First-principles data

With r²SCAN+rVV10, we obtain for cubic NdSe(100) on cubic SiGe(110) (remark: this method failed a lab check: work of separation) a work per unit area to separate the interface into two free surfaces of 1.59 J m⁻². Calculations on monoclinic Al<sub>8</sub>Ga<sub>3</sub> (space group C2/m, #12) with r²SCAN yield a modulus of elasticity in shear of 27.1 GPa, an elastic modulus of 73.2 GPa, a Poisson's ratio of 0.35, a crystallographic density D<sub>x</sub> of 3.96 g cm⁻³, a B of 82.2 GPa and a universal anisotropy factor A<sub>U</sub> of 0.11. Calculations on tetragonal WTaN (space group P4/nmm, #129) with OFR2 (remark: doubtful: it includes the strain energy of another functional's geometry) yield a formation energy from the elements of -0.86 eV per atom. With r²SCAN with HSE06 band edges, we obtain for Ti<sub>Sn</sub> in tetragonal Sn<sub>2</sub>TiO<sub>4</sub> (space group P4<sub>2</sub>/mbc, #135) (remark: further charges may be stable) a zero-phonon transition energy for hole capture by the q = +1 defect of 1.12 eV, a Franck–Condon shift for hole capture at charge +1 of 0.78 eV, a mean phonon energy ħω for hole capture at q = +1 of 67 meV, a lower bound on the Huang–Rhys factor S for hole capture in charge state +1 of 11.7 and a crossing-point barrier for nonradiative multiphonon hole capture by the center in charge state +1 of 0.04 eV. With r²SCAN, we obtain for rhombohedral Zn<sub>8</sub>Au<sub>6</sub>Cu (space group R-3, #148) an ω<sub>p</sub> of 6.63 eV, an RMS Fermi velocity of 9.66 ×10⁵ m/s, a ρ<sub>0</sub> × λ of 11.5 ×10⁻¹⁶ Ω m², a minimum plasma energy ħω_p of 6.50 eV, a largest principal value of ω<sub>p</sub> of 6.88 eV and a product of resistivity and electron mean free path along the most favourable axis of 10.7 ×10⁻¹⁶ Ω m². With r²SCAN, we obtain for hexagonal Ga<sub>4</sub>Pd<sub>6</sub>La (space group P-6m2, #187) a La 5d projected DOS at the Fermi level (states/eV per La atom) of 0.82, a La 4f projected DOS at the Fermi level (states/eV per La atom) of 0.082, a Pd 4d projected DOS at the Fermi level (states/eV per Pd atom) of 0.26, a Ga 4s projected DOS at the Fermi level (states/eV per Ga atom) of 0.071 and a Ga 4p projected DOS at the Fermi level (states/eV per Ga atom) of 0.45. Calculations on MnB2GeO6 (space group R-3) (no spin) with r²SCAN yield an energy referenced to the solution from a ferromagnetic initial guess of 3201 meV per Mn atom. With r²SCAN, we obtain for NbSn3 (space group Imm2) a closest Nb–Sn contact distance of 2.85 Å and a Sn–Sn nearest-neighbor distance of 2.97 Å. Calculations on the tetragonal ZrO<sub>2</sub>(001)/tetragonal Rb<sub>2</sub>CaH<sub>4</sub>(001) heterojunction with r²SCAN+rVV10 with HSE06 band edges yield a band offset VBM(ZrO<sub>2</sub>) − VBM(Rb<sub>2</sub>CaH<sub>4</sub>) of -2.82 eV and a band offset CBM(ZrO<sub>2</sub>) − CBM(Rb<sub>2</sub>CaH<sub>4</sub>) of -1.56 eV. With r²SCAN+rVV10, we obtain for bcc Li(100) on fcc Rh(110), coincidence cell 3 a work per unit area to separate the interface into two free surfaces of 3.13 J m⁻², a shortest interatomic distance across the interface of 2.46 Å and a contact potential difference Φ(Li) − Φ(Rh) of -1.57 eV. With r²SCAN, we obtain for hexagonal Co<sub>2</sub>La<sub>2</sub>Cl (space group P-6m2, #187) a formation energy from the elements of -0.83 eV per atom. With HSE, we obtain for kyanite (Al<sub>2</sub>SiO<sub>5</sub>) (+2% equibiaxial strain in (001)) (remark: doubtful: a label or description may not fit the structure that was computed) a calculated energy gap of 7.44 eV. In experiments on unstrained Al2SiO5 (kyanite, P-1), the band gap is 9.4 eV (300 K, normal-incidence specular reflectance). With r²SCAN, we obtain for La4CoSn (space group F-43m) (remark: the magnetic order is undecided) a magnetization M of 0.04 Bohr magnetons per atom. With r²SCAN+D3(BJ), we obtain for a 2D sheet of monoclinic ordered W<sub>0.5</sub>Mo<sub>0.5</sub>S<sub>0.5</sub>Se<sub>1.5</sub> (space group P2/m, #10) (layer number N = 1) a cleaving energy of 0.46 J m⁻². With r²SCAN, we obtain for Ta2Ni9Cu (space group P4/mmm) (remark: the magnetic order is undecided) a magnetization M of 0.04 Bohr magnetons per atom. With r²SCAN, we obtain for rhombohedral Au<sub>2</sub>CuPt (space group R3m, #160) an electric field gradient V<sub>zz</sub> at Cu of -2.59 ×10²¹ V/m², an electric field gradient asymmetry η at the copper nucleus of 0.00, a magnitude of C<sub>Q</sub>(Cu) of 13.8 MHz and a highest Cu NQR frequency of 6.89 MHz. Calculations on monoclinic AgFeSe<sub>2</sub>O<sub>8</sub> (space group C2/m, #12) with r²SCAN+U yield an rms vibrational amplitude of Ag in the a direction at 298 K of 0.153 Å, an rms vibrational amplitude of Ag in the b direction at 298 K of 0.208 Å, an rms thermal displacement of Ag atoms parallel to c at 298 K of 0.111 Å, an rms vibrational amplitude of Fe in the b direction at 298 K of 0.084 Å and an rms thermal displacement of Fe atoms parallel to c at 298 K of 0.101 Å. With r²SCAN+rVV10, we obtain for cubic ordered Rb<sub>0.75</sub>Li<sub>0.25</sub>MgTeBr (space group P-43m, #215) a magnetization M of 0.00 Bohr magnetons per atom. Calculations on orthorhombic WSnV<sub>2</sub>S<sub>8</sub> (space group Pmm2, #25) with r²SCAN+D3(BJ) yield a magnetization M of 0.15 Bohr magnetons per atom. Calculations on tetragonal Ir<sub>4</sub>Rh<sub>5</sub>Co (space group P4/mmm, #123) with r²SCAN yield a formation energy from the elements of 0.00 eV per atom. Calculations on F<sub>O</sub> in tetragonal K<sub>2</sub>Rb<sub>2</sub>OI<sub>2</sub> (space group I4/mmm, #139) with HSE (remark: further charges may be stable) yield a trap level E<sub>t</sub> − E<sub>v</sub> (0/+1) of 2.30 eV and a trap depth E<sub>c</sub> − E<sub>t</sub> (0/+1) of 0.14 eV. With r²SCAN, we obtain for monoclinic AlYBa<sub>2</sub>O<sub>5</sub>(101) (space group P2<sub>1</sub>/m, #11) an E<sub>surf</sub> of 0.95 J m⁻². Calculations on Fd-3m LaRu2(110) on P63mc AlN(11-20) with r²SCAN+rVV10 with HSE06 band edges (remark: this method failed a lab check: a barrier's change between two metals on one substrate) yield an electron Schottky barrier of 2.86 eV and a hole Schottky barrier of 2.78 eV. With r²SCAN+U+rVV10, we obtain for triclinic Fe<sub>2</sub>(C<sub>2</sub>O<sub>4</sub>)(HPO<sub>4</sub>)<sub>2</sub>·2H<sub>2</sub>O (space group P-1, #2) a 300 K effective density of valence-band states N<sub>V</sub> of 2.2e+21 cm^-3 and a spacing between the uppermost valence band and the next one of like spin of 0.07 eV.